Calculated properties

Crystal & Symmetry & System & Method & Remark & Result & lab value \\
\hline
CaAl2O4 & P21/c & interstitial H & DD-RSH-CAM & - & transition level above valence band (+1/-1) 6.12 eV; transition level below conduction band (+1/-1) 2.41 eV & - \\
amorphous Ta$_{28.57}$O$_{71.43}$ & - & carbon in an interstitial position (C$_{i}$), site average & DFT (r2SCAN) & the same calculation in HSE06 failed its lab check; a learned potential made the glass & transition level above valence band (-1/-3) 3.20 eV; transition level above valence band (-2/-4) 3.07 eV; transition level above valence band (+2/-1) 3.02 eV; transition level above valence band (+1/-2) 2.97 eV; transition level above valence band (-1/-4) 3.05 eV; transition level above valence band (+2/-2) 3.01 eV & - \\
amorphous Ti$_{33.33}$O$_{66.67}$ & - & potassium in an interstitial position (K$_{i}$), site average & DFT (r2SCAN) & the same calculation in HSE06 failed its lab check; a learned potential made the glass & transition level above valence band (+1/0) 2.87 eV & - \\
ordered Hf$_{0.5}$Zr$_{0.5}$O$_{2}$ & Pc & lanthanum–silicon defect pair (La$_{Hf}$–Si$_{Hf}$), ordered alloy phase & hybrid DFT (HSE06) & La_Hf–Si_Hf(-1) can rearrange into a lower defect & transition level above valence band (0/-1) 1.13 eV; transition level below conduction band (0/-1) 4.45 eV & - \\
Ca$_{3}$Al$_{2}$P$_{4}$ & C2/c & aluminum antisite on the phosphorus site (Al$_{P}$), Wyck. 8f, x/a = 0.11, y/b = 0.33, z/c = 0.48 & hybrid DFT (HSE06) & further charges may be stable & transition level above valence band (+4/+3) 0.22 eV; transition level below conduction band (+4/+3) 1.71 eV; transition level above valence band (+3/+2) 0.45 eV; transition level below conduction band (+3/+2) 1.48 eV; transition level above valence band (+2/+1) 0.50 eV; transition level below conduction band (+2/+1) 1.43 eV & - \\
baddeleyite-type hafnium dioxide & - & nitrogen substituting for oxygen (N$_{O}$) & DFT (r2SCAN) & - & transition level above valence band (+4/+2) 0.43 eV; transition level above valence band (+2/-1) 0.93 eV & - \\
monoclinic Ba$_{2}$BiSbO$_{6}$ & - & hydrogen in an interstitial position (H$_{i}$) & r2SCAN with HSE06 band edges & - & transition level above valence band (+1/-1) 2.38 eV; transition level below conduction band (+1/-1) 0.43 eV & - \\
Li$_{2}$Ba$_{2}$SbAs & P$\bar{6}$m2 & carbon substituting for arsenic (C$_{As}$) & r2SCAN+rVV10 with HSE06 band edges & - & transition level above valence band (+2/0) 0.18 eV; transition level below conduction band (+2/0) 1.16 eV; transition level above valence band (0/-1) 0.83 eV; transition level below conduction band (0/-1) 0.51 eV & - \\
BiCu$_{3}$S$_{3}$ & P2$_{1}$2$_{1}$2$_{1}$ & native copper interstitial (Cu$_{i}$) & r2SCAN with HSE06 band edges & - & transition level above valence band (+1/0) 1.23 eV; transition level below conduction band (+1/0) 0.48 eV; transition level above valence band (0/-1) 1.40 eV; transition level below conduction band (0/-1) 0.31 eV & - \\
boron nitride (BN) & F$\bar{4}$3m & oxygen–hydrogen defect pair (O$_{N}$–H$_{i}$) & hybrid DFT (HSE06) & - & transition level above valence band (+2/0) 2.47 eV; transition level below conduction band (+2/0) 3.33 eV & - \\
LiSi2N3 & Cmc21 & N on Si's site & r2SCAN with HSE06 band edges & - & transition level above valence band (+1/0) 1.78 eV; transition level below conduction band (+1/0) 4.72 eV; transition level above valence band (0/-1) 2.11 eV; transition level below conduction band (0/-1) 4.39 eV; transition level above valence band (-1/-2) 3.91 eV; transition level below conduction band (-1/-2) 2.60 eV & - \\
CsRb$_{2}$CdH$_{5}$ & I4/mcm & native hydrogen interstitial (H$_{i}$) & r2SCAN with HSE06 band edges & - & transition level above valence band (+1/-1) 2.57 eV; transition level below conduction band (+1/-1) 1.21 eV & - \\
amorphous Si$_{42.86}$N$_{57.14}$ (at.%) & - & silicon antisite on the nitrogen site (Si$_{N}$), site average & DFT (r2SCAN) & the same calculation in HSE06 failed its lab check in oxides; a learned potential made the glass & transition level above valence band (+2/+1) 0.01 eV; transition level above valence band (+1/0) 1.67 eV; transition level above valence band (0/-1) 1.47 eV; transition level above valence band (+1/-1) 1.57 eV & - \\
InN & F-43m & Mg on In's site & hybrid DFT (HSE06) & - & transition level above valence band (0/-1) 0.15 eV; transition level below conduction band (0/-1) 0.32 eV & InN (P63mc): defect level above the valence band 61 meV (for Mg, acceptor, approximate, low temperature, partially carrier-compensated layers, photoluminescence); InN (wurtzite, P63mc): defect level above the valence band 60 meV (for Mg, acceptor activation energy) \\
BaB$_{2}$Se$_{6}$ & Cmce & boron vacancy defect (Vac$_{B}$) & hybrid DFT (HSE06) & - & transition level above valence band (+1/-1) 0.76 eV; transition level below conduction band (+1/-1) 1.96 eV & - \\
α-germanium monotelluride & - & niobium substituting for germanium (Nb$_{Ge}$) & r2SCAN+rVV10 with HSE06 band edges & - & transition level above valence band (+2/+1) 0.02 eV; transition level below conduction band (+2/+1) 0.71 eV; transition level above valence band (+1/0) 0.19 eV; transition level below conduction band (+1/0) 0.54 eV & - \\